First-principles data

Formula  Symmetry  Method  Total spin moment [μB/formula unit]
SnBeZnGeN$_4$  Pc, No. 7  r2SCAN meta-GGA  0.00